| crystal | symmetry | case | method | remark | result |
|---|---|---|---|---|---|
| O6 Rb1 Ru1 Te1 | P312 | - | r2SCAN | - | energy above the ground-state hull 7 meV/atom; crystal binding energy relative to isolated atoms 4.21 eV/atom; ρ 4.57 g cm⁻³; ΔHf (incl. SOC) -1.276 eV/atom |
| Be2 Mg1 Te3 | Cc | - | r²SCAN and r²SCAN+rVV10 | signs depend on the cell's orientation | ionic contribution to the electro-optic coefficient r23 0.28 pm/V; ionic contribution to the electro-optic coefficient r62 -0.55 pm/V; ionic contribution to the electro-optic coefficient r21 -0.56 pm/V; ionic contribution to the electro-optic coefficient r13 0.34 pm/V; ionic contribution to the electro-optic coefficient r11 0.65 pm/V; ionic contribution to the electro-optic coefficient r51 0.37 pm/V |
| CsRbKBi | F-43m | - | r²SCAN+rVV10 | - | average volume per atom 42.9 Å³/atom |
| NaCl-type mercury(II) telluride | - | - | r²SCAN+rVV10 | - | colour parameter L* 82; CIE 1976 a* coordinate -1; b* -8; CIELAB chroma C* 8 |
| Hf2 Sn1 | I4/mcm | - | OFR2 | - | formation energy -0.32 eV/atom |
| Cu2ZnSiSe4 | Pmn21 | interstitial H, in the growth that favours it most | r²SCAN with HSE06 band edges | - | energy of defect formation with the Fermi level at the gap centre 1.76 eV |
| O8 S2 Sc1 Tl1 | P3̄m1 | - | r²SCAN+SOC | - | spin-splitting energy ΔE (VB) 0.00 meV; spin-splitting coefficient αVB 0.00 eV Å; spin splitting ΔCB 0.00 meV; spin-splitting parameter α of the conduction band 0.00 eV Å |
| Ir4 Sc11 Sn9 | Cmmm | 193Ir Mössbauer parameters | r2SCAN | - | iridium isomer shift referenced to metallic iridium 1.13 mm/s |
| Fe1 P1 Ru1 | Pnma | - | r2SCAN | - | average volume per atom 11.8 Å³/atom |
| Ra1 S2 Se1 V1 | Amm2 | - | r²SCAN+rVV10 | - | magnitude of the V spin magnetic moment with spin-orbit coupling 1.23 μB; total spin moment (SOC included) 1.02 μB per formula unit |
| La2 Mo2 O7 (100) surface | Pnnm | outermost layer O, subsurface O | r2SCAN | - | WF 4.75 eV |
| Pb1 Rb2 Se4 Zn2 | C2/m | - | r²SCAN+rVV10 | - | energy above the ground-state hull 20 meV/atom; crystal binding energy relative to isolated atoms 3.11 eV/atom; ρ 5.34 g cm⁻³; ΔHf (incl. SOC) -0.980 eV/atom |
| Au1 La2 Si2 | C2/m | - | r2SCAN | - | magnetic moment 0.00 Bohr magnetons per atom |
| Ag1 Ni4 Zr1 | F4̄3m | - | r2SCAN | - | unscreened Drude ħω_p 3.63 eV; energy of the lowest-lying plasmon 8.65 eV; negative of the ratio of the real to the imaginary part of the permittivity at 633 nm 0.54; opaque-surface solar absorptance α_sol 37 %; luminous transmittance of a 10 nm thick film 25 %; ⟨ε2^inter⟩ (800–2500 nm) 57 |
| Cl1 Cu1 I2 | P2₁/m | - | r²SCAN+rVV10 | - | magnitude of the I quadrupole coupling constant 1892 MHz; highest pure quadrupole resonance frequency of iodine 552 MHz; Vzz at the Cl nucleus 7.12 ×10²¹ V/m²; asymmetry parameter of the electric field gradient at Cl 0.64; magnitude of the Cl quadrupole coupling constant 14.1 MHz; highest pure quadrupole resonance frequency of chlorine 7.49 MHz |
| L11 PdAg | - | neutral Ag-on-Pd antisite, 32-atom cell, Pd-rich | HSE06 | doubtful: it includes the strain energy of another functional's geometry | formation enthalpy 0.24 eV |
| Ga1 Mg1 Se2 Te2 Tl1 | C2 | - | r2SCAN | - | wavenumber of the lowest-lying optical phonon at the Brillouin zone centre (negative if imaginary) 50.73 1/cm |
| Ag6 Au5 Pd1 | C2/m | - | r2SCAN | - | Vzz at the Pd nucleus 2.07 ×10²¹ V/m²; asymmetry parameter of the electric field gradient at Pd 0.10; magnitude of the Pd quadrupole coupling constant 33.0 MHz; highest pure quadrupole resonance frequency of palladium 9.87 MHz |
| BaPt | P63/mmc | - | r2SCAN | - | mean atoms-in-molecules (AIM) charge on Ba 1.21 e; mean atoms-in-molecules (AIM) charge on Pt -1.21 e |
| Cd1 Cr1 Rh2 | P4/mmm | - | HSE06 | - | Fermi velocity averaged over the Fermi surface 5.559 10⁵ m/s; ν_VRH 0.297; polycrystalline longitudinal sound velocity 5.483 km s⁻¹; polycrystalline shear wave velocity 2.947 km s⁻¹; Debye temperature from elastic wave velocities 404.2 K |
| Ir2 Mg1 Sc1 | P4/mmm | - | r2SCAN | - | bulk modulus 168 GPa |
| Ga4 Sr5 Zn1 | P4/mmm | - | r2SCAN | - | worst-axis ρ0λ 22.2 ×10⁻¹⁶ Ω m² |
| Be1 Cd3 Se4 | P4̄3m | - | a model fitted to full electron-phonon transport (PBEsol, on bands fitted to HSE06's) | - | (S²σ)_max for electrons 5.4 μW/(cm K²) |
| yttrium orthoscandate (YScO₃) | P6₃cm | substitutional Cl impurity at the O site, site 6c at 0.36 0 0.44, in the growth that favours it most | r²SCAN with HSE06 band edges | further charges may be stable | ΔEf(q = +1) with the Fermi energy at the VBM -2.60 eV |
| Hf1 Pd6 V1 | P4/mmm | - | r2SCAN | - | magnitude of the V spin magnetic moment with spin-orbit coupling 1.83 μB; total spin moment (SOC included) 1.68 μB per formula unit |
| a-Al₂O₃/HfLa interface | - | - | r2SCAN | a learned potential made the glass; this method failed a lab check: effective work function on HfO₂ | effective work function 3.42 eV |
| ordered In₀.₅Al₀.₅Sb | R3m | +0.75% biaxial strain in the (0001) plane | PBEsol | - | calculated direct gap Eg,dir 0.376 eV |
| Al2 Ba1 Pd1 Pt1 | P4/nmm | - | r2SCAN | - | interband ε2 at 0.5 eV 64; interband ε2 at 0.75 eV 40; interband ε2 at 1 eV 35; interband ε2 at 1.25 eV 31; interband ε2 at 1.5 eV 21; interband ε2 at 2 eV 12 |
| Rb1 S4 Sr1 V1 | P2₁/m | - | r²SCAN+rVV10 shifted to the HSE06 gap | - | refractive index at 32° from [001] at a wavelength of 589 nm 2.44; n (λ = 589 nm, E at 14° to a) 2.56; b-axis refractive index at 589 nm 2.59 |
| Ga2 Pt3 Y1 | P6₃/mmc | - | r2SCAN | - | real relative permittivity (n² − k²) at 633 nm -3.8; imaginary part of the relative permittivity at 633 nm 8.7 |
| RbK3(O2)4 | I4/mmm | - | HSE06 | - | maximum magnitude of the atomic-sphere moment μ(O) 0.32 μB |
| Cr2 F8 Mn1 Zn1 | C2/m | at 300 K | r²SCAN+U | - | lattice thermal conductivity 4.3 W/(m K); isotope-pure lattice thermal conductivity (LTC) 4.3 W/(m K); κL at 100 nm grain size 3.7 W/(m K); lattice contribution to the thermal diffusivity 1.5 mm²/s; heat capacity at constant volume (Cv) 2.84 MJ/(m³ K); anharmonic linewidth/frequency (heat-capacity-weighted, %) 3.9 |